Ba2Fe2Rh2BiAs3 (C2) | HSE06 | unit cell volume (20 atoms) 432.7 Å³
K2Hf(BO3)2 (R-3m) | HSE06 | cell volume (hexagonal axes) 428.3 Å³ | number of atoms in the cell 33 | volume per atom 12.98 Å³
C30H16Cl2CuN4O4 (P-1, #2) | r2SCAN+rVV10 | unit cell volume (57 atoms) 592.8 Å³
YZrPt intermetallic (P4/nmm, #129) | rSCAN | unit cell volume (6 atoms) 145.5 Å³ | volume per atom 24.25 Å³
V6As3P (Cmc21, #36) | PBE | conventional cell volume 576.0 Å³ | number of formula units Z 4
Heusler Ni2VSn (Fm-3m) | MACE-MPA-0 (a learned potential that was trained on PBE), at its own relaxed structure and not DFT's (remark: in space group I4/mmm) | volume of the conventional unit cell (16 atoms) 221.1 Å³ | volume per atom 13.82 Å³
europium rhodium germanide (EuRh3Ge2) (Imma, #74) | PBE+U | unit cell volume (Z = 4) 427.7 Å³
delta-TiCu | r2SCAN | volume of the unit cell (Z = 1) 27.97 Å³ | volume per atom 13.98 Å³